First-principles data

formula & symmetry & method & formation enthalpy [eV/atom] \\
\hline
BaAl2S4 & Cccm & r²SCAN+rVV10 & -1.74 \\